Computed values

r2SCAN run on La3RhIn5 (P-62m), neutral indium vacancy defect (VIn), Wyckoff position 2d (1/3, 2/3, 0.5), In-rich conditions finished: formation enthalpy = 1.5 eV
r²SCAN+D3(BJ)+SOC run on SnPt4S10 (C2/m), neutral sulfur vacancy defect (VS) (site 1 of 5), 30-atom host supercell, chemical potentials taken from the elemental phases (remark: doubtful: it includes the strain energy of another functional's geometry) finished: formation enthalpy = 2.4 eV